{"compound": "N-terminated tantalum nitride (0001) (tungsten carbide type)/iron(110) interface", "method": "r2SCAN+rVV10", "work of separation [J/m²]": 4.89, "work of adhesion (at most twice the metal's surface energy) [J/m²]": 4.89, "contact angle [degrees]": 44, "spacing [Å]": 1.53}
{"compound": "P4/mmm BaNb4O6(001) on top of F-43m beryllium sulfide (110)", "method": "r2SCAN+rVV10", "remark": "this method failed a lab check: work of separation", "work of separation [J/m²]": 0.485}